| compound | symmetry | theory | result | experiment |
|---|---|---|---|---|
| F₅O₇V₄ | P1, triclinic | HSE | largest absolute integrated magnetization in any V atomic sphere 0.67 μB; largest absolute integrated magnetization in any O atomic sphere 0.11 μB | - |
| Ba6Ge25 | P4132 | r²SCAN | a 14.646 angstrom | a = 14.563 Å (298 K, XRD) |
| Mo₂O₁₃P₃ | Cc, monoclinic | r2SCAN+U | mean atomic volume 15.5 Å³ per atom | - |
| Fe₂Mn | Cmcm, orthorhombic | r²SCAN | theoretical energy band gap 0.00 eV | - |
| O₈Rb₃Ru₂Tl | P-3m1, trigonal | r²SCAN | electron effective mass m* 4.70 m₀ | - |
| Cu₂Ni | P-3m1, trigonal | r²SCAN | mean atomic volume 11.0 Å³ per atom | - |
| HfNbZn₂ | Fm-3m, cubic | WC | lowest Γ-point phonon frequency excluding acoustic modes (imaginary reported as negative) 147.8 1/cm | - |
| AsBr₆LiTl₂ | R-3, rhombohedral | r2SCAN+rVV10 | principal EFG component V_zz at the As site -0.038 ×10²¹ V/m²; quadrupole asymmetry parameter for arsenic 0.00; As quadrupolar coupling magnitude 0.284 MHz; highest ν_NQR(As) 0.142 MHz; principal EFG component V_zz at the Br site 29.0 ×10²¹ V/m²; quadrupole asymmetry parameter for bromine 0.03 | - |